First-principles data

According to PBEsol+DMFT, monoclinic Ta4NbW [C2/m] (-1.6% (010) biaxial strain) has a Sommerfeld parameter γ of 16.848 mJ/(mol K²). At the PET-OMat, harmonic, on a structure that the potential relaxed and DFT didn't level, tetragonal BaCuFeO3 [P4/nmm] shows an upper edge divided by lower edge of the lowest-frequency gap in the phonon spectrum computed with a machine-learning force field (1 without a gap) of 1.02, an E_ZP (ML potential) of 49.6 meV/atom and a vibrational entropy at 298 K from a machine-learning potential of 156.0 J/(mol K). At the PBEsol+DMFT level, cubic NbSeI [F-43m] shows a Sommerfeld parameter γ of 10.701 mJ/(mol K²). At the r²SCAN+U level, tetragonal Ba2YFe3O8 [P4/mmm] shows a C_V at 50 K of 45 J/(mol K), a C_V at 100 K of 129 J/(mol K), a C_V at 200 K of 238 J/(mol K), a C_V at 298 K of 287 J/(mol K), a C_V at 600 K of 330 J/(mol K) and a C_V at 1000 K of 343 J/(mol K). At the PBEsol+DMFT level, a sheet of NbV3Te8 [R-3m] (1 layer) shows a Sommerfeld parameter γ of 84.05 mJ/(mol K²). At the r²SCAN+rVV10 level, amorphous Al0.75Sc0.25Ox (remark: a learned potential made the glass) shows a S_vib(300 K) of 1.70 k_B per atom and a zero-point energy per atom of 85.8 meV/atom. According to r²SCAN, hexagonal BaEuCd4 [P6/mmm] has a hull distance of 0.0 meV/atom, a cohesive energy of 1.80 eV per atom, a density of states at the Fermi level of 0.68 per eV per atom, a bare electronic specific heat coefficient γ of 9.60 mJ/(mol K²) and a volumetric mass density of 6.78 g/cm3. According to r²SCAN, TiCoNiZn [F-43m] has a hull distance of 0.0 meV/atom, a cohesive energy of 4.26 eV per atom, a density of states at the Fermi level of 0.40 per eV per atom, a bare electronic specific heat coefficient γ of 3.76 mJ/(mol K²) and a volumetric mass density of 7.79 g/cm3. At the r²SCAN level, Ga4SnS7 [Pc] shows a S_vib at 50 K of 46 J/(mol K), a S_vib at 100 K of 125 J/(mol K), a S_vib at 200 K of 262 J/(mol K), a S_vib at 298 K of 362 J/(mol K), a S_vib at 600 K of 560 J/(mol K) and a S_vib at 1000 K of 710 J/(mol K). At the r²SCAN level, monoclinic Hf4AgSi4 [C2/m] shows a hull distance of 73 meV/atom, a cohesive energy of 5.91 eV per atom, a density of states at the Fermi level of 0.33 per eV per atom, a bare electronic specific heat coefficient γ of 6.93 mJ/(mol K²), a volumetric mass density of 10.13 g/cm3 and a formation enthalpy with spin-orbit coupling of -0.690 eV per atom. At the r²SCAN level, hexagonal Sc8PtIn3 [P6_3mc] shows a hull distance of 0.0 meV/atom, a cohesive energy of 4.38 eV per atom, a density of states at the Fermi level of 0.43 per eV per atom, a bare electronic specific heat coefficient γ of 12.2 mJ/(mol K²), a volumetric mass density of 5.54 g/cm3 and a formation enthalpy with spin-orbit coupling of -0.626 eV per atom. According to r²SCAN, orthorhombic La2Mg4NiCu [Amm2] has a hull distance of 0.0 meV/atom, a cohesive energy of 3.10 eV per atom, a density of states at the Fermi level of 0.46 per eV per atom, a bare electronic specific heat coefficient γ of 8.64 mJ/(mol K²) and a volumetric mass density of 4.52 g/cm3. According to r²SCAN, monoclinic Sr4GeSb [C2/c] has a hull distance of 88 meV/atom, a cohesive energy of 3.05 eV per atom, a density of states at the Fermi level of 0.24 per eV per atom, a bare electronic specific heat coefficient γ of 3.42 mJ/(mol K²), a volumetric mass density of 3.95 g/cm3 and a formation enthalpy with spin-orbit coupling of -0.780 eV per atom. According to PBEsol+DMFT at 600 K with a fixed double counting, Fe2Co2Al7 [R-3m] (double counting: fixed, bands: pbesol, kelvin: 600) has a percentage of magnetic-ion-derived states at the poorer edge of the DMFT gap E_g, reported as 0 if E_g is zero or set by a wide band of 0.00 % and an electronic heat capacity coefficient by DMFT of 45.8 mJ/(mol K²). According to PBEsol+DMFT, orthorhombic Sr4Ni3P [Pmm2] has a Sommerfeld parameter γ of 13.232 mJ/(mol K²). At the r²SCAN+rVV10 level, tetragonal La4InSb2 [I-42d] shows a hull distance of 21 meV/atom, a cohesive energy of 4.67 eV per atom, a density of states at the Fermi level of 0.86 per eV per atom, a bare electronic specific heat coefficient γ of 14.14 mJ/(mol K²), a volumetric mass density of 6.59 g/cm3 and a formation enthalpy with spin-orbit coupling of -1.076 eV per atom. According to r²SCAN, orthorhombic V2Rh3Si [Cmmm] has a hull distance of 54 meV/atom, a cohesive energy of 5.64 eV per atom, a density of states at the Fermi level of 0.45 per eV per atom, a bare electronic specific heat coefficient γ of 6.42 mJ/(mol K²) and a volumetric mass density of 9.10 g/cm3. According to a learned potential, harmonic, on a structure that the potential relaxed and DFT didn't, HgTl2O [R3m] (element: Hg) has an upper edge divided by lower edge of the lowest-frequency gap in the phonon spectrum computed with a machine-learning force field (1 without a gap) of 1.11, an E_ZP (ML potential) of 17.2 meV/atom, a vibrational entropy at 298 K from a machine-learning potential of 213.6 J/(mol K), a MLIP-predicted mean mercury phonon frequency of 32 cm^-1 and a 1D u_rms (Hg, 298 K, ML potential) of 0.228 angstrom. According to r²SCAN, tetragonal iron diantimonide (FeSb2) [I4/mcm] has a hull distance of 247 meV/atom, a cohesive energy of 3.00 eV per atom, a density of states at the Fermi level of 0.45 per eV per atom, a bare electronic specific heat coefficient γ of 3.15 mJ/(mol K²), a volumetric mass density of 8.07 g/cm3 and a formation enthalpy with spin-orbit coupling of 0.251 eV per atom. When FeSb2 (Pnnm) is measured, the formation enthalpy is -15.1 kJ/mol (298 K). When FeSb2 (loellingite, Pnnm) is measured, the density is 8.16 g/cm³ (298 K). According to r²SCAN, orthorhombic PtSnS [Pca2_1] has a C_V at 50 K of 18.9 J/(mol K), a C_V at 100 K of 43.2 J/(mol K), a C_V at 200 K of 63.3 J/(mol K), a C_V at 298 K of 69.0 J/(mol K), a C_V at 600 K of 73.2 J/(mol K) and a C_V at 1000 K of 74.4 J/(mol K). According to PBEsol+DMFT, cubic Ti3W [Pm-3n] has a Sommerfeld parameter γ of 20.608 mJ/(mol K²). According to r²SCAN, monoclinic Ca2UHfN4 [P2/m] has a hull distance of 31 meV/atom, a cohesive energy of 6.06 eV per atom, a density of states at the Fermi level of 0.27 per eV per atom, a bare electronic specific heat coefficient γ of 5.04 mJ/(mol K²), a volumetric mass density of 8.19 g/cm3 and a formation enthalpy with spin-orbit coupling of -1.680 eV per atom. At the r²SCAN level, Ag3AuZn4 [I4/mmm] shows a hull distance of 19 meV/atom, a cohesive energy of 2.33 eV per atom, a density of states at the Fermi level of 0.22 per eV per atom, a bare electronic specific heat coefficient γ of 4.16 mJ/(mol K²), a volumetric mass density of 10.44 g/cm3 and a formation enthalpy with spin-orbit coupling of -0.090 eV per atom. At the PBEsol+DMFT level, rhombohedral YVN2 [R-3m] (with the lattice vectors of YTaN2) shows a Sommerfeld parameter γ of 13.544 mJ/(mol K²).